CoFe7 in Fm-3m; r2SCAN+rVV10; cell volume: 378.1 Å³; number of atoms in the cell: 32
Ag8TiZr in C2/m, No. 12; DFT-r2SCAN; cell volume (20 atoms): 351.2 Å³; volume per atom: 17.56 Å³
Ga6CuPd2 in P-3m1, No. 164; DFT-r2SCAN; cell volume (Z = 1): 151.2 Å³
trigonal elemental selenium; PBEsol+D3(BJ) (remark: doubtful: it relaxed to a cell whose proportions differ from the given one's by over 8%); cell volume: 66.66 Å³; number of atoms in the cell: 3
BaPtPb3 in I4mm; DFT-PBEsol; cell volume (10 atoms): 292.1 Å³
BiSbI6 in R3, No. 146; PBE+D3(BJ); cell volume (hexagonal axes): 990.2 Å³; number of formula units Z: 3; volume per atom: 41.26 Å³
Sr4As2ClBr in Imma, No. 74; DFT-r2SCAN; cell volume: 1017 Å³; number of formula units Z: 4
TaSiC2 in Pm, No. 6; DFT-r2SCAN; cell volume (Z = 5): 245.2 Å³
MoCr4N3 in P6_3/mmc, No. 194; DFT-PBEsol (remark: not the ground state; doubtful); cell volume: 156.4 Å³; number of formula units Z: 2
silicon(IV) oxide in P1, No. 1; BKS (force field); cell volume (12 atoms): 211.7 Å³
tolbachite (copper dichloride); r2SCAN+rVV10; cell volume (Z = 2): 127.2 Å³
4H-copper; r2SCAN+rVV10; cell volume: 45.20 Å³; number of atoms in the cell: 4
Cd4CsAs3 in R-3m, No. 166; DFT-PBEsol; cell volume (hexagonal axes): 655.0 Å³; number of formula units Z: 3; volume per atom: 27.29 Å³
lithium gallium disulfide in R3m, No. 160; DFT-PBE; cell volume (hexagonal axes): 246.3 Å³; number of atoms in the cell: 12
A15 IrTi3 in Pm-3n, No. 223; r2SCAN-L; cell volume: 125.5 Å³; number of atoms in the cell: 8; volume per atom: 15.68 Å³
body-centered cubic elemental lithium; DFT-PBEsol; cell volume: 40.25 Å³; number of atoms in the cell: 2
tristrontium diarsenide in P-3m1, No. 164; vdW-DF3-opt2; cell volume: 160.7 Å³; number of atoms in the cell: 5
elemental tantalum in Im-3m, No. 229; DFT-PBEsol; cell volume: 35.39 Å³; number of atoms in the cell: 2
Ba3Zn2P4 in C2/m; GAM; cell volume: 493.6 Å³; number of atoms in the cell: 18
CaLa2O3(CO3) in P-62m; DFT-r2SCAN; cell volume: 446.1 Å³; number of formula units Z: 3; volume per atom: 14.87 Å³
Mg2STe in I-42d; DFT-r2SCAN; cell volume: 441.3 Å³; number of formula units Z: 4; volume per atom: 27.58 Å³
MgLu2Zn in Fm-3m; optB86b-vdW; cell volume: 361.0 Å³; number of formula units Z: 4
Zn2K2O3 in P2_1/c, No. 14; DFT-r2SCAN; cell volume (Z = 2): 207.1 Å³
CoMnHfGe in F-43m, No. 216; WC; cell volume: 211.9 Å³; number of formula units Z: 4; volume per atom: 13.25 Å³
Y5AgSe8 in C2/m; DFT-r2SCAN; cell volume (Z = 2): 768.3 Å³
Pt6Co2Fe in Fmmm, No. 69; DFT-r2SCAN; cell volume: 510.1 Å³; number of atoms in the cell: 36; volume per atom: 14.17 Å³
Au6PdCd in I4/mmm, No. 139; DFT-PBEsol; cell volume (Z = 2): 270.1 Å³
Ca3Ag2Al in P4/mmm; DFT (LDA); cell volume (6 atoms): 139.1 Å³
AuSF in C2/m, No. 12; r2SCAN+D3(BJ)-ATM; cell volume (Z = 4): 219.7 Å³
Pb3CdCl8 in R-3m; vdW-DF3-opt2; cell volume (hexagonal axes, 36 atoms): 1040 Å³
Be2RaAs2 in Pnma, No. 62; DFT-r2SCAN; cell volume: 413.8 Å³; number of atoms in the cell: 20
ZrHfSe4 in P2/m, No. 10; rev-vdW-DF2; cell volume: 150.1 Å³; number of atoms in the cell: 6